DFT results

Q: What does DFT-PBEsol give for Re3Co5 [Pmm2]?
A: The unit-cell volume (8 atoms) is 96.05 Å³.

Q: What does SCAN+rVV10 give for hR24-WB3 [R-3m]?
A: The unit-cell volume (hexagonal axes, Z = 6) is 217.1 Å³.

Q: What does PBE+D3(BJ) give for AlB₅P₆ [Amm2]?
A: The unit-cell volume (Z = 2) is 395.1 Å³.

Task: estimate the DFT (r2SCAN) result for GaCu₃O₆ [Pnma].
Answer: unit-cell volume 416.8 Å³ and number of atoms in the cell 40

Task: estimate the PET-OMAD-S (machine-learned potential) result for Cu₉NiPt₂ [P4/mmm].
Answer: unit-cell volume 142.8 Å³, number of formula units Z 1 and volume per atom 11.90 Å³

Task: estimate the hybrid DFT (HSE06) result for Ru₄Si₃Ge [R3].
Answer: unit-cell volume (hexagonal axes) 315.6 Å³, number of formula units Z 3 and volume per atom 13.15 Å³

Task: estimate the DFT (r2SCAN) result for IrCuHf₂ [Fm3̄m].
Answer: unit-cell volume 272.8 Å³ and number of formula units Z 4

Q: What does r2SCAN+rVV10 give for α-PdCl2 [Pnnm]?
A: The unit-cell volume is 143.3 Å³ and the number of atoms in the cell is 6.